crystal & symmetry & theory & remark & result \\
\hline
rhombohedral O2 Rb1 Rh1 & R-3m, #166 & PET-MAD-S 1.6+D3(BJ) (machine-learned potential) & - & unit cell volume (hexagonal axes, Z = 3) 159.6 Å³ \\
monoclinic Ir1 Ru1 Si4 Ti4 & C2/m, #12 & DFT-PBEsol & - & volume of the unit cell 290.0 Å³; number of formula units Z 2; volume per atom 14.50 Å³ \\
monoclinic Ge1 Hf2 O6 & C2, #5 & DFT-PBE & - & cell volume V (Z = 2) 388.4 Å³ \\
rhombohedral Ir1 O6 U1 & R-3, #148 & DFT (r2SCAN) & - & cell volume V (hexagonal axes) 345.8 Å³; number of formula units Z 3 \\
trigonal Ca1 Cl6 Sn1 & P312, #149 & DFT (r2SCAN) & - & conventional cell volume (8 atoms) 211.1 Å³ \\
BiSeI & Pnma & DFT (r2SCAN) & - & cell volume 420.8 Å³; number of atoms in the cell 12 \\
Zn6TeS5 & P31m & DFT-PBEsol & - & cell volume V (Z = 1) 246.3 Å³; volume per atom 20.52 Å³ \\
orthorhombic EuF3 & - & revPBE & it relaxed far from the starting structure & volume of the conventional unit cell (16 atoms) 234.9 Å³ \\
cubic Al2 Li1 N1 Zr3 & Fd-3m, #227 & DFT (r2SCAN) & - & volume of the conventional unit cell 1851 Å³; number of formula units Z 16 \\
tetragonal Al2 As1 In1 Sb2 & I-4m2, #119 & DFT (LDA) & - & volume of the conventional unit cell (12 atoms) 336.4 Å³ \\
orthorhombic Hg1 Mg1 Se4 Zn2 & Fmm2, #42 & DFT-PBEsol & - & unit cell volume (32 atoms) 794.6 Å³; volume per atom 24.83 Å³ \\
trigonal Ba1 Co1 O6 Os1 & P312, #149 & hybrid DFT (HSE06) & - & unit cell volume 126.0 Å³; number of formula units Z 1; volume per atom 14.00 Å³ \\